Computed values

Formula; Space group; Case; Method; Remark; Result
Ce1 Na3 Pu2 S6; #12; -; DFT-r2SCAN; -; "Ce spin moment magnitude (with SOC) 1.01 μ_B; Pu spin moment magnitude (with SOC) 4.55 μ_B; total spin mag. moment incl. SO coupling 10.68 μB per formula unit"
Al5 Ir4 Rh1; #123; -; DFT-r2SCAN; -; "elastic stiffness C11 406 GPa; elastic stiffness C12 162 GPa; elastic stiffness C13 169 GPa; elastic stiffness C33 395 GPa; elastic stiffness C44 139 GPa; elastic stiffness C66 139 GPa"
Mg4 Sn2 Sr1; #136; -; r²SCAN+rVV10; -; V/N 26.0 Å^3/atom
Al4 Au1 Ca2 Pt5; #65; -; r²SCAN+D3(BJ)-ATM; doubtful; "near-Fermi-level density of states (DOS, window half-width ≈ 0.4 eV) 0.278 states/eV per atom; mixing energy relative to CaPt3Al2 and CaAu3Al2 in the P6/mmm structure 3.353 meV per atom"
Ni2 Rh3 Ru1; #70; -; r²SCAN + SOC; -; "MCA constant 0.62 MJ/m³; anisotropy energy E_ani 0.099 meV per magnetic atom; magnetocrystalline anisotropy field μ₀H_A 4.2 T; magnetic hardness parameter √(K/(μ₀M_s²)) 2.40; theoretical maximum energy product 27 kJ/m³; spin contribution to the magnetization 0.37 T"
As8 Be2 Ga3 In1 Sn2; #81; -; DFT-r2SCAN; -; net magnetization 0.00 Bohr magnetons per atom
ordered Hf0.5Ti0.5O2; #88; Ti on the Hf site; r²SCAN with HSE06 band edges; -; "number of unpaired electrons per defect of charge +2 0.00; number of unpaired electrons per defect of charge 0 0.00; number of unpaired electrons per defect of charge -1 1; number of unpaired electrons per defect of charge -2 2"
Ca2 Sn2 Zn1; #12; -; DFT-r2SCAN; -; "absorption cross section per unit volume of a small sphere in water from 400 to 700 nm 11 μm²/μm³; absorption cross section per unit volume of a small sphere in water from 700 to 1350 nm 3.8 μm²/μm³"